First-principles data

Within AM05, BaSrCa2O4 (space group P4/mmm) (remark: doubtful: it includes the strain energy of another functional's geometry) is found to have a ΔE_mix vs. Pm-3m BaSr3O4 and Pm-3m BaCa3O4 of 15.55 meV/atom.